First-principles data

With HSE06, on the structure from r²SCAN, we obtain for AlSb an optical dielectric constant ε∞ calculated with HSE06 of 10.01. Experiment gives it an electronic permittivity of 10.2 (optical dielectric constant).

Calculations on O3PbV [P2_1/m] with HSE06, on the structure from r²SCAN+U yield an optical dielectric constant ε∞ calculated with HSE06 of 4.87.